First-principles data

| formula | space group | system | method | remark | result |
|---|---|---|---|---|---|
| Ti3AlC4 | No. 221 | C vacancy (V(C)) diffusion, path: the easiest | r2SCAN on a learned potential's paths | - | barrier height for migration 1.60 eV |
| nickel | - | - | r2SCAN | - | nickel 3d occupation number per atom 8.8; barycentre of the filled part of the Ni 3d band referenced to the Fermi energy -2.44 eV |
| Ca3La | No. 129 | - | r2SCAN | - | B0 19 GPa |
| Ti4Mo3Rh | No. 47 | - | r2SCAN | - | interband ε2 at 0.5 eV 91; interband ε2 at 0.75 eV 56; interband ε2 at 1 eV 40; interband ε2 at 1.25 eV 29; interband ε2 at 1.5 eV 26; interband ε2 at 2 eV 22 |
| SiO2 | I-42d | - | r2SCAN | - | avg. Bader vol. (Si) 2.7 Å^3; avg. Bader vol. (O) 18.9 Å^3 |
| Sr2RhSnO6 | No. 14 | - | r2SCAN | - | Néel temperature TN 21 K; mean-field ordering temperature 30 K; TCW 22 K; energy span of the magnon dispersion 22 meV; highest magnon speed 4.2 km/s; minimum spin-wave velocity 1.4 km/s |
| MgGe0.875Ti0.125O3 | No. 148 | random substitutional alloy | r2SCAN | - | heat of formation -2.45 eV per atom |
| BaRuRhAs2 | No. 119 | - | r2SCAN | - | cell volume per atom 21.5 Å³/atom |
| Y2ScPd | No. 123 | - | r2SCAN | - | rigidity modulus 30.8 GPa; Young modulus 79.3 GPa; Poisson's ratio σ 0.29; density 5.34 g/cm³; inverse volume compressibility 60.7 GPa; universal anisotropy index (5G_V/GR + KV/KR − 6) 0.38 |
| Rb2LiYAt6 | No. 225 | - | r2SCAN+rVV10 | - | energy above the convex hull 42 meV per atom; density 5.67 g/cm³; formation energy per atom including spin-orbit coupling -1.213 eV per atom |
| film of Fm-3m NaF(100) on I-43m Ca4Al6O13(100) | - | - | r2SCAN+rVV10 with HSE06 band edges | - | valence band offset ΔEv (positive if lower in Ca4Al6O13) -1.19 eV; conduction band offset ΔEc (positive if lower in Ca4Al6O13) 2.05 eV |
| CsTi2Cl7 | No. 11 | - | HSE06 | - | computed energy gap 2.81 eV |
| Hg4Ni4OF13 | No. 216 | - | r2SCAN | - | rigidity modulus 32 GPa; Young modulus 87 GPa |
| ThCr2Si2-type LaIr2Si2 | - | - | r2SCAN | - | phonon free energy Fph(50 K) 39 meV per atom; phonon free energy Fph(100 K) 36 meV per atom; phonon free energy Fph(200 K) 20 meV per atom; phonon free energy Fph(298 K) -6 meV per atom; phonon free energy Fph(600 K) -127 meV per atom; phonon free energy Fph(1000 K) -347 meV per atom |
| interface between NiSb and H-terminated diamond(111) | - | - | r2SCAN with HSE06 band edges | this method failed its lab check | Ec − EF at the interface 4.78 eV; EF − Ev at the interface 0.52 eV |
| Nb2SiO5 | No. 2 | - | r2SCAN+rVV10 | - | magnetization M 0.00 μ_B/atom |